Simulation summary

Within r2SCAN+rVV10, NbScTe3 in P3m1 is found to have a magnetic moment per formula unit of 0.00 μB.

CeP6N12H4 in Fmm2 was studied in r2SCAN meta-GGA, where its magnetic moment per formula unit equals 1.99 μB.